According to r2SCAN, Pt7CuGe2 in I4/mmm has a ħω_p of 4.55 eV, an RMS Fermi velocity of 4.68 ×10⁵ m/s, a ρλ of 12.5 ×10⁻¹⁶ Ω m², an ω_p,min of 4.44 eV, a maximum plasma energy ħω_p of 4.61 eV and a best-axis ρλ of 12.3 ×10⁻¹⁶ Ω m². As measured, Dy2O3 (Ia-3) has a band gap of 5.0 eV. According to HSE06, cubic dysprosium oxide (remark: 4f levels left out) has a calculated min. direct gap of 5.51 eV. According to HSE06, C12H17ClFNO in P2_1 has a calculated min. direct gap of 5.20 eV and a calculated electronic band gap E_g with SOC included of 5.20 eV. According to r2SCAN+rVV10, a-HfO2-La2O3 (molar ratio 76.5:23.5) (remark: a learned potential made the glass; this method failed its lab check; its conductivities tend to be low) has an AF thermal conductivity at 600 K of 0.893 W/m-K. According to r2SCAN with HSE06 band edges, Rb_i in ThRb2F6 in P-62m (remark: further charges may be stable) has a no. of unpaired electrons for defect charge +1 of 0.00 and a no. of unpaired electrons for defect charge 0 of 1. According to r2SCAN, ScZr2Ni4Ge2Si2 in Immm has an abs. cross section per particle volume (small sphere in water, 400–700 nm) of 12 μm²/μm³ and an abs. cross section per particle volume (small sphere in water, 700–1350 nm) of 4.0 μm²/μm³. At the r2SCAN+rVV10 level, BeLiRbTe2 in I-4m2 shows a shear elastic modulus of 17 GPa and a Young's modulus (Y) of 43 GPa. According to GFN1-xTB (tight binding), platinum(II) sulfide in P4_2/mmc (remark: doubtful: it relaxed to a cell whose proportions differ from the given one's by over 8%) has a lowest ω_opt(Γ) (< 0 if imaginary) of 76.09 cm⁻¹. According to r2SCAN, Ag3SiS4 in Pmn2_1 has a B_0 of 56 GPa. In the lab, MgH2 (rutile, P42/mnm) shows a formation enthalpy of -0.26 eV/atom. According to r2SCAN+rVV10, magnesium hydride in Pbca has a formation energy of -0.23 eV/atom. At the r2SCAN+rVV10 shifted to the HSE06 gap level, BiRb4Cs2Sb in P-6m2 shows an ordinary refractive index at 589 nm of 2.49 and an index of refraction along c at a wavelength of 589 nm of 3.16. According to r2SCAN+rVV10, La4SiBiSe2 in P2/m has a C46 of 19.9 GPa. According to r2SCAN+rVV10, C6H13O3P in P2_1/m has an electron band mass of 0.86 m_e. According to HSE06, ZrLaB4 in P6/mmm has an electronic density of states near the Fermi level (within about 0.2 eV) of 0.225 states/eV per atom. At the PET-OMAD-S (machine-learned potential) level, cadmium diarsenide in I4_122 (under 4.5 GPa) shows a volume of 22.6 Å³ per atom. According to r2SCAN+U, ZnCoTeO6 in P-31c has a magnetic moment per atom of 0.00 μ_B/atom.